Calculations on tetragonal AgBa₆In in I4/mmm with r2SCAN meta-GGA (remark: metallic, and in good metals electrons carry most of the heat) yield a B/G of 1.56, a longitudinal elastic wave velocity (vl) of 2.41 km/s, a transverse acoustic velocity of 1.42 km/s, a mean sound velocity vm of 1.57 km/s, a Debye temperature of 125 K and a glass limit of κ_lat of 0.21 W m⁻¹ K⁻¹.